First-principles data

Q: What does r2SCAN meta-GGA give for a (10-14)-oriented surface of C2 Pa1 Pr1 in No. 166?
A: The adsorption energy of the undissociated N2 molecule with the r²SCAN meta-GGA is -0.54 eV.

Task: estimate the r2SCAN meta-GGA result for a (001)-oriented surface of Al2 Cr3 Mn1 in No. 99.
Answer: adsorption energy of the undissociated N2 molecule with the r²SCAN meta-GGA -0.67 eV